| Formula | Space group | Functional | Electron DOS mass [m_0] | Smallest principal value of the conduction-band effective mass tensor [m_0] | Largest principal value of the conduction-band effective mass tensor [m_0] | Splitting between the lowest and next conduction bands at the conduction band minimum [eV] | Hole density-of-states effective mass [m_0] | m$_{h}$* along the lightest direction [m_0] |
|---|---|---|---|---|---|---|---|---|
| Tl3OBr | P63/mmc | r2SCAN+rVV10 | 0.85 | 0.20 | 2.05 | 0.40 | 1.08 | 0.34 |